rhombohedral NdB (#166) by r2SCAN+D4 → exfoliation energy (E_exf) 92.9 meV/Å^2, exfoliation energy E_exf (dispersion term omitted) 83.51 meV/Å^2
ScInTe3 (R3m) by r2SCAN+rVV10 → exfoliation energy (E_exf) 22.8 meV/Å^2, exfoliation energy E_exf (dispersion term omitted) 9.14 meV/Å^2